Calculated properties

According to r2SCAN with HSE06 band edges, the Zr_In defect in In2O5Sn in No. 63 has a trap level Et − Ev (+/0) of 2.89 eV and a trap depth Ec − Et (+/0) of 0.03 eV.

According to r2SCAN with HSE06 band edges, interstitial Li in UO3 in Pm-3m (remark: The perfect crystal gains by a distortion that a defect or a carrier set off in another calculation, so it is probably unstable at 0 K, and these numbers are for the undistorted form) has a trap level Et − Ev (+/0) of 2.46 eV and a trap depth Ec − Et (+/0) of 0.79 eV.